First-principles data

CuSc0.5Al0.5O2 [R-3m], randomly substituted solid solution; HSE06; gaps to the conduction edge at other points (near k = (0.46, 0, 1.02)) 3.60 eV; gaps to the conduction edge at other points (Γ) 3.63 eV
GaAs0.745P0.255 [F-43m], randomly substituted solid solution; HSE06; gaps to the conduction edge at other points (L) 1.90 eV; gaps to the conduction edge at other points (near k = (0.85, 0, 0)) 2.03 eV